First-principles data

## Mn24Si8O32BrF15 (P1)
r2SCAN+U results
shear elastic modulus: 40 GPa
Young's modulus E: 108 GPa

## Ba2AgUO6 (C2/m)
r2SCAN meta-GGA results
heat of formation: -2.7 eV/atom

## LaPdGe2 (Immm)
r2SCAN meta-GGA results
bare intraband plasma frequency ħω_p: 3.44 eV
smallest principal Drude plasma energy ħω_p: 2.48 eV
ħω of the lowest plasmon: 14.82 eV
solar absorptance αs (opaque): 46 %
luminous transmittance T_lum for a 10 nm thin film: 27 %
hyperbolic bandwidth: 0.00 eV

## NiCu2Al (P4/mmm)
PET-OMAD-S (machine-learned potential) results
remark: without LO-TO splitting
highest optical phonon frequency at Γ: 315 cm-1

## Na14Cd2O9 (P-3), electron carriers
HSE06 + spin-orbit coupling results
Seebeck coefficient at 900 K and a carrier concentration of 1e+18 cm⁻³: -510 μV/K
Seebeck coefficient at 900 K and a carrier concentration of 1e+19 cm⁻³: -314 μV/K
Seebeck coefficient at 900 K and a carrier concentration of 1e+20 cm⁻³: -138 μV/K

## In0.5Al0.5As on InP(001) with F incorporated interstitially at the interface, areal density 1.43 × 10¹⁴ cm⁻²
r2SCAN meta-GGA results
segregation energy E_seg from the InP interior: -0.59 eV
segregation energy E_seg from the In0.5Al0.5As interior: 0.00 eV
energy change on moving the impurity from the interior of InP to the interior of In0.5Al0.5As: -0.59 eV

## ordered Zr0.5Ti0.5Se2 (P2/m)
r2SCAN+rVV10 results
bulk modulus B: 36 GPa

## Zn(H2SO4)2(HSO4)2 (P21/c)
r2SCAN+rVV10 results
bulk modulus B: 25 GPa

## La2O2Te (I4/mmm), p-type carriers
r2SCAN + spin-orbit coupling results
maximum power factor per unit relaxation time (PF/τ) at 300 K: 30 ×10¹⁰ W/(m K² s)
maximum power factor per unit relaxation time (PF/τ) at 600 K: 71 ×10¹⁰ W/(m K² s)
maximum power factor per unit relaxation time (PF/τ) at 900 K: 100 ×10¹⁰ W/(m K² s)

## Zr2Ta2CoIrSi4 (C222)
DFT (PBEsol) results
mean atomic volume: 16 Å³/atom

## Ag2MnGeTe4 (I-42m)
r2SCAN+rVV10 results
shear elastic modulus: 13.1 GPa
Young's modulus E: 35.9 GPa
Poisson's coefficient ν: 0.37
mass density: 5.76 g/cm^3
bulk modulus (K): 46.1 GPa
Ranganathan–Ostoja-Starzewski anisotropy index: 0.83

## Zr2Co2Zn (P4/mbm)
r2SCAN meta-GGA results
mean atomic volume: 16 Å³/atom

## Zn4Se3S (R3m), S on Se's site, site 3a at 0 0 0.81, in the growth that favours it most
r2SCAN with HSE06 band edges results
midgap formation energy: 0.07 eV

## InVO4 (Pnc2), calculated at 300 K
r2SCAN meta-GGA results
median group velocity of heat-carrying phonons along the direction of lowest thermal conductivity: 1.9 km s⁻¹
median lifetime of the phonons responsible for heat conduction along the hardest heat-flow direction: 4.8 ps

## Sr3In2Sn2 (Immm)
r2SCAN meta-GGA results
intraband plasma frequency: 2.40 eV
r.m.s. Fermi speed: 5.31 ×10⁵ m/s
bulk resistivity × electron mean free path: 46.7 ×10⁻¹⁶ Ω m²
ħω_p,min: 1.07 eV
plasma frequency along the direction where it is highest: 2.93 eV
product of bulk resistivity and mean free path (ρ0λ) along the optimal axis: 28.1 ×10⁻¹⁶ Ω m²

## RhCuIn2 (P4/mmm)
r2SCAN meta-GGA results
L* (CIELAB colour): 71
CIELAB a*: 1
b*: -2
C* value in CIELAB color space: 2